Within DFT (r2SCAN), Ba2In5Ge3 [P-4m2, #115] is found to have a width of hyperbolic range of 0.06 eV and a mean interband ε2 from 800 to 2500 nm of 37.
Within DFT (r2SCAN), La5Rh2Ga5 [C2/m, #12] is found to have a width of hyperbolic range of 0.00 eV and a mean interband ε2 from 800 to 2500 nm of 42.
PtInGe [P4/nmm, #129] was studied in DFT (r2SCAN), where its width of hyperbolic range equals 0.00 eV and its mean interband ε2 from 800 to 2500 nm equals 46.
Within DFT (r2SCAN), Cu3Zn2Ga [Cmmm] is found to have a width of hyperbolic range of 0.00 eV and a mean interband ε2 from 800 to 2500 nm of 9.7.
Within DFT (r2SCAN), CsPtUO6 [Imma, #74] is found to have a width of hyperbolic range of 0.20 eV and a mean interband ε2 from 800 to 2500 nm of 2.1.
Sr2Ir3AgGa4 [P-4m2, #115] was studied in DFT (r2SCAN), where its width of hyperbolic range equals 0.00 eV and its mean interband ε2 from 800 to 2500 nm equals 43.
PdAuZn6 [P4/mmm, #123] was studied in DFT (r2SCAN), where its width of hyperbolic range equals 0.00 eV and its mean interband ε2 from 800 to 2500 nm equals 26.
Within DFT (r2SCAN), LaCu5In7 [Imm2, #44] is found to have a width of hyperbolic range of 0.00 eV and a mean interband ε2 from 800 to 2500 nm of 46.